First-principles data

* AgSnO(PO4) [C2/c, no. 15], (130) slab, outermost layer 2 O, subsurface 2 O and O: DFT-r2SCAN theoretical electronic band gap of the surface 0.85 eV
* interface between Mn$_3$Rh and a-Al$_2$O$_3$: DFT-r2SCAN (remark: a learned potential made the glass; this method failed a lab check: effective work function on HfO₂) gate electrode EWF 4.38 eV
* amorphous Si89Na11 oxide: r2SCAN+rVV10 (remark: a learned potential made the glass) mass density ρ$_m$ 2.323 g/cm3, elastic modulus 69.722 GPa, average cation coordination number 4.173, average bond length 1.740 angstrom, energy of formation from the elements -2.921 eV per atom
* La2Th2O7 [P-4m2]: r2SCAN shifted to the HSE06 gap ordinary refractive index at 589 nm 2.07, refractive index along the c axis at 589 nm 2.05